Simulation summary

When Ga3 Si2 Ti1 in Cmmm, no. 65 is calculated with r²SCAN, the magnetic moment is 0.00 μB per formula unit.

We ran AM05 on Co1 Fe4 Ni2 in R3̄m, no. 166 and found that its magnetic moment is 13.87 μB per formula unit.

When iridium disulfide in P3̄m1, no. 164 is calculated with rev-vdW-DF2, the magnetic moment is 0.00 μB per formula unit.

When Ag1 Fe2 Sb1 Te4 in Ama2, no. 40 is calculated with r²SCAN (remark: not the ground state), the magnetic moment is 7.88 μB per formula unit.

We ran r²SCAN on Co5 Ru2 in C2/m, no. 12 (remark: another spin order may be lower) and found that its magnetic moment is 10.73 μB per formula unit.

When CoPt2Ni4 in R3m is calculated with GGA-PBEsol (remark: another spin order may be lower), the magnetic moment is 4.83 μB per formula unit.

When Ge1 Hf1 Po2 Te2 in Cm, no. 8 is calculated with vdW-DF-cx, the magnetic moment is 0.00 μB per formula unit.

When Cr3 Mg4 Mn4 Mo4 W1 in P4̄3m, no. 215 is calculated with GGA-PBEsol (remark: doubtful; another spin order may be lower), the magnetic moment is 11.74 μB per formula unit.

When Ga4 I8 La1 Tl1 in I4̄, no. 82 is calculated with r2SCAN+rVV10, the magnetic moment is 0.00 μB per formula unit.

When Al1 F6 Li1 Rb2 in R3̄m, no. 166 is calculated with GGA-PBE, the magnetic moment is 0.00 μB per formula unit.

When Li6 O4 Zn1 in P4₂/nmc, no. 137 is calculated with r2SCAN+rVV10, the magnetic moment is 0.00 μB per formula unit.

We ran r²SCAN on Cd5 Fe8 Ga6 Mn2 S28 in P1, no. 1 (remark: the magnetic order is undecided) and found that its magnetic moment is 10.00 μB per formula unit.

When F6 K2 Ru1 Ti1 in Fm3̄m, no. 225 is calculated with GGA-PBEsol (remark: doubtful; another spin order may be lower), the magnetic moment is 2.0 μB per formula unit.

When In2 Ti3 W15 in P4/mmm, no. 123 is calculated with r²SCAN, the magnetic moment is 0.00 μB per formula unit.

We ran PBE+U on MnGaAlO4 in Imma and found that its magnetic moment is 0.00 μB per formula unit.

When Ni1 O7 W2 in P1, no. 1 is calculated with r2SCAN+U+rVV10 (remark: the magnetic order is undecided), the magnetic moment is 0.00 μB per formula unit.